crystal, space group, case, method, full width at half height of the defect luminescence band at 300 K [eV], defect Huang-Rhys factor S
Cu2 S1 Si1 Te3 Zn1, Cm, antimony atom occupying a silicon lattice site (SbSi), "the study of a defect (r2SCAN, along one configuration coordinate)", 0.27, 12.4